First-principles data

We ran r2SCAN+rVV10 on MgSnO2 in #99 (remark: doubtful) and found that its hole mass (harmonic mean over directions) is 1.629 m_e. We ran PBE on Ti5SnS4 in #166 and found that its density is 5.06 g/cm³, its energy above competing phases is 77 meV/atom, its cohesive energy is 5.37 eV/atom and its states at Fermi level is 0.81 per eV per atom. We ran HSE06 on YBS3 in #33 and found that its calculated least direct gap is 3.36 eV. We ran r²SCAN on Mn4FePt5 in #83 and found that its density is 14.21 g/cm³, its energy above competing phases is 27 meV/atom, its cohesive energy is 5.25 eV/atom and its states at Fermi level is 0.32 per eV per atom.